| Compound | Space group | System | Functional | Remark | Result |
|---|---|---|---|---|---|
| Mo2Si (molybdenum silicide) | No. 140 | - | r2SCAN meta-GGA | - | density 8.42 g/cm^3; signed distance to the hull of all other phases (positive above) 57 meV atom⁻¹; DOS at EF 0.73 per eV per atom |
| Y2Bi4O8Te | Cmmm | (010) surface | r²SCAN+rVV10 | - | E_vac − EF 4.95 eV |
| ScLiPo2 | No. 164 | - | r²SCAN+rVV10 shifted to the HSE06 gap | - | static index of refraction (electronic only) 3.26; electronic contribution to the dielectric constant 10.6; refractive index at 589 nm 3.99; double refraction at long wavelengths 0.274; Δn(589 nm) 0.393; photon energy hν at the 1 per micron onset of direct absorption 1.74 eV |
| Y-Fe-Pd compound Y4FePd | No. 15 | - | r2SCAN meta-GGA | - | largest sphere-integrated spin magnetic moment 2.36 Bohr magnetons |
| GdInS2 (gadolinium indium sulfide) | No. 166 | - | r2SCAN meta-GGA | - | largest local magnetic moment (spin contribution) 6.768 Bohr magnetons |
| Hf3Al2B4 (hafnium aluminum boride) | No. 155 | - | HSE06 hybrid DFT | - | DOS within ~0.2 eV of EF 0.113 states/eV per atom |
| wadeite-type ZrRb2Si3O9 | - | - | r²SCAN shifted to the HSE06 gap | - | photon energy hν at the 1 per micron onset of direct absorption 6.97 eV; calculated absorption onset relative to the band gap 0.31 eV; photon energy hν at the 10 per micron onset of direct absorption 7.15 eV; direct optical absorption coefficient α at λ = 589 nm 0.00 per μm; ideal solar cell efficiency η (thickness L = 0.5 μm, direct absorption) 0.0 % |
| SiC (110) (F-43m) deposited on CuGaS2 (110) | - | - | r²SCAN+rVV10 | - | ideal work of separation 1.59 J/m2; shortest interfacial contact distance 1.86 Å; interfacial dipole 0.23 eV |
| Mo-Zn compound MoZn6 | No. 225 | Au atom occupying a Zn lattice site, 1 in every 24 substituted | r2SCAN meta-GGA | - | substitution energy 0.37 eV |
| Rb2RaCd2O4 (rubidium radium cadmium oxide) | No. 12 | - | r2SCAN meta-GGA | - | electron density-of-states effective mass 0.43 m₀; effective density of states in the conduction band at 300 K 7e+18 cm⁻³; energy offset of the second conduction band from the first 2.48 eV; hole effective mass 3.7 m₀; density-of-states mass md* for holes 6.1 m₀; effective valence band density of states (300 K) 3.8e+20 cm⁻³ |
| Sr3As14 (strontium arsenide) | No. 14 | - | r²SCAN+rVV10 shifted to the HSE06 gap | - | static index of refraction (electronic only) 3.35; electronic contribution to the dielectric constant 11.2; refractive index at 589 nm 4.40; double refraction at long wavelengths 0.182; Δn(589 nm) 0.352; photon energy hν at the 1 per micron onset of direct absorption 1.82 eV |
| Sr3BiN (strontium bismuth nitride) | No. 221 | (100)-oriented surface | r2SCAN meta-GGA | may be polar | γ_surf 0.80 J/m2 |
| Y3NiO6 | P21/c | - | r²SCAN+U | - | maximum local magnetic moment 0.99 Bohr magnetons; μ0M 0.00 T; energy gain of the FM state over the most stable alternative spin configuration -1 meV per magnetic atom |
| Fm-3m ZrC(100) on Pm-3n Nb3Sn(100) | - | - | r²SCAN+rVV10 | - | ideal work of separation 2.72 J/m2; shortest interfacial contact distance 2.06 Å; contact potential difference (CPD) 0.320 eV |
| alpha-aluminum oxide | - | Mo atom occupying an Al lattice site | HSE06 hybrid DFT | - | charge-state transition level (3+/2+) referenced to the VBM 1.43 eV; charge-state transition level (3+/2+) under the CBM 6.66 eV; charge-state transition level (2+/1+) referenced to the VBM 2.25 eV; charge-state transition level (2+/1+) under the CBM 5.84 eV; charge-state transition level (1+/0) referenced to the VBM 3.43 eV; charge-state transition level (1+/0) under the CBM 4.66 eV |
| Ba-Ag-Zn-Al compound Ba2Ag3ZnAl4 | No. 115 | neutral Zn-site vacancy, pure-element reservoirs, 40-atom supercell | rev-vdW-DF2 | doubtful: it includes the strain energy of another functional's geometry | E_form 1.12 eV |
| SrInClBr2 | P21/m | -2.4% biaxial strain in the (001) plane | DFT (PBEsol) | - | softest optical mode frequency at q = 0 (negative if unstable) 25.05 1/cm; mean high-frequency relative permittivity 4.190; long-wavelength index of refraction (isotropic average) 2.047 |
| Na2CuCoF6 (sodium copper cobalt fluoride) | No. 14 | - | r²SCAN+U | - | number of electrons in occupied 3d states per Cu atom 9.1; Cu 3d-band center vs. VBM (occupied states) -2.46 eV; number of electrons in occupied 3d states per Co atom 7.1; Co 3d-band center vs. VBM (occupied states) -2.92 eV; number of electrons in occupied 2p states per F atom 5.8; F 2p-band center vs. VBM (occupied states) -4.61 eV |
| Sb2S3 | C2/m | Sn on Sb's site, site 4i at 0.25 0 0.68, in the growth that favours it most | r²SCAN+rVV10 with HSE06 band edges | further charges may be stable | midgap formation energy 0.48 eV |
| Nb-Ni-Rh compound NbNi2Rh | No. 123 | - | r2SCAN meta-GGA | - | mean atomic volume 12.9 Å³ per atom |
| Ni-Zn-Al compound Ni4ZnAl5 | No. 123 | - | r2SCAN meta-GGA | - | real permittivity ε′ at 633 nm -11; Im(ε) at 633 nm 15 |
| strontium tellurite (SrTeO3) | No. 14 | holes | r²SCAN + spin-orbit coupling | The holes are so heavy that they may hop rather than move in bands, which the calculation assumes | maximum PF/τ at 300 K 15 ×10¹⁰ W/(m K² s); maximum PF/τ at 600 K 19 ×10¹⁰ W/(m K² s); maximum PF/τ at 900 K 18 ×10¹⁰ W/(m K² s) |
| CdSb | Pbca | - | optB86b-vdW | - | K0 44 GPa |
| ZnNa2Ge2Se6 | No. 140 | at a temperature of 300 K | r²SCAN+rVV10 | - | median mean free path Λ of thermal energy carriers 14 nm; median group velocity vg of the heat carriers 1.7 km/s; median lifetime of heat-carrying phonons 6.5 ps |